Calculated properties

Ag6PtF12 [R-3], (10-11) surface, ending in F over AgF; DFT-r2SCAN; E_vac − EF 6.21 eV
ordered BeSnAs0.5P1.5 [C2, #5]; DFT-r2SCAN; static εr 12.1
Na2CrCl2F2 [P-1, #2]; r2SCAN+U shifted to the HSE06 gap; real part of the refractive index at 589 nm with the electric field 29° off the b axis 1.54; index of refraction at 589 nm for light polarized 51° from the c-axis 1.60; refractive index for 589 nm light polarised at an angle of 36° to the a-axis 1.62
CdThTeO6 [P-31c, #163]; DFT-r2SCAN; basal-plane hole effective mass 3.2 m_0; m*h,∥c 2.6 m_0
ordered La3PTe1.5Se0.5 [C2/m, #12]; r2SCAN+rVV10; imaginary part of the interband dielectric function at 0.5 eV 41; imaginary part of the interband dielectric function at 0.75 eV 16; imaginary part of the interband dielectric function at 1 eV 13; imaginary part of the interband dielectric function at 1.25 eV 4.9; imaginary part of the interband dielectric function at 1.5 eV 2.6; imaginary part of the interband dielectric function at 2 eV 1.7
ordered Mg0.75Cd0.125Zn0.125O [P4/mmm, #123]; DFT-r2SCAN; maximum polar-mode LO frequency ωLO 708 cm^-1
CuSe3Br [Pmna, #53]; DFT-r2SCAN; computed electronic band gap 1.20 eV; vs observed: CuSe3Br (phase not stated): optical gap 2.0 eV (single crystal, 298 K, approximate value, spectral reflectance)
LiMnSb [P4/nmm]; DFT-r2SCAN; linear pressure coefficient of Eg -50.0 meV/GPa; computed hydrostatic deformation potential of the gap (dE_g/dlnV) 1.89 eV; computed logarithmic volume derivative of the minimum direct bandgap 1.21 eV; volume scaling exponent of the magnetic moment 0.22; B 37.8 GPa
K2LiNpSe4 [P2/m, #10]; r2SCAN+rVV10; ΔE to next VB (same spin) 0.00 eV
SrZrSb2 [R3m]; r2SCAN+rVV10; Sr 4d PDOS at EF (states/eV/Sr atom) 0.16; Zr 4d PDOS at EF (states/eV/Zr atom) 0.45; Sb 5s PDOS at EF (states/eV/Sb atom) 0.002; Sb 5p PDOS at EF (states/eV/Sb atom) 0.15
TaCo2B2 [I4/mmm, #139]; DFT-r2SCAN; computed electronic band gap 0.00 eV
Ga2Al2Sb2O9 [Pbam, #55]; DFT-r2SCAN; Ga RMS displacement per axis at 0 K 0.036 Å; Al RMS displacement per axis at 0 K 0.043 Å; Sb RMS displacement per axis at 0 K 0.033 Å; O RMS displacement per axis at 0 K 0.056 Å